Ga3 La1 Ru1 [Pm-3m] by r2SCAN → convex hull distance ΔE_hull 99 meV per atom, atomisation energy per atom 4.28 eV atom⁻¹, DOS at the Fermi level 0.25 per eV per atom, band-structure Sommerfeld coefficient γ_band 2.95 mJ/(mol K²), theoretical density 7.04 g cm⁻³
As2 Ga1 Hf6 [P-62m] by r2SCAN → convex hull distance ΔE_hull 41 meV per atom, atomisation energy per atom 5.95 eV atom⁻¹, DOS at the Fermi level 0.23 per eV per atom, band-structure Sommerfeld coefficient γ_band 4.95 mJ/(mol K²), theoretical density 12.36 g cm⁻³, E_form (SOC) -0.756 eV atom⁻¹
CaCu9Al4 [I4/mcm] by r2SCAN → convex hull distance ΔE_hull 1 meV per atom, atomisation energy per atom 3.93 eV atom⁻¹, DOS at the Fermi level 0.41 per eV per atom, band-structure Sommerfeld coefficient γ_band 13.6 mJ/(mol K²), theoretical density 6.05 g cm⁻³
Au1 Ga1 Sn2 [R3m] by r2SCAN → convex hull distance ΔE_hull 141 meV per atom, atomisation energy per atom 3.18 eV atom⁻¹, DOS at the Fermi level 0.41 per eV per atom, band-structure Sommerfeld coefficient γ_band 3.84 mJ/(mol K²), theoretical density 8.75 g cm⁻³, E_form (SOC) 0.016 eV atom⁻¹
As4 Hf1 Pd4 Ti1 Zr1 [Pm] by r2SCAN → convex hull distance ΔE_hull 29 meV per atom, atomisation energy per atom 4.88 eV atom⁻¹, DOS at the Fermi level 0.13 per eV per atom, band-structure Sommerfeld coefficient γ_band 3.3 mJ/(mol K²), theoretical density 8.90 g cm⁻³, E_form (SOC) -0.821 eV atom⁻¹
Ba3 Cu4 Sb4 [C2/m] by r2SCAN+rVV10 → convex hull distance ΔE_hull 26 meV per atom, atomisation energy per atom 3.81 eV atom⁻¹, DOS at the Fermi level 0.16 per eV per atom, band-structure Sommerfeld coefficient γ_band 4.3 mJ/(mol K²), theoretical density 6.62 g cm⁻³, E_form (SOC) -0.684 eV atom⁻¹
Hf4AuC2S [P-6m2] by r2SCAN → convex hull distance ΔE_hull 36 meV per atom, atomisation energy per atom 7.01 eV atom⁻¹, DOS at the Fermi level 0.55 per eV per atom, band-structure Sommerfeld coefficient γ_band 10.32 mJ/(mol K²), theoretical density 12.83 g cm⁻³, E_form (SOC) -1.136 eV atom⁻¹
Cr2 Ir1 Te6 [C2/m] by r2SCAN+rVV10 → convex hull distance ΔE_hull 56 meV per atom, atomisation energy per atom 3.67 eV atom⁻¹, DOS at the Fermi level 0.51 per eV per atom, band-structure Sommerfeld coefficient γ_band 10.80 mJ/(mol K²), theoretical density 7.66 g cm⁻³, E_form (SOC) -0.324 eV atom⁻¹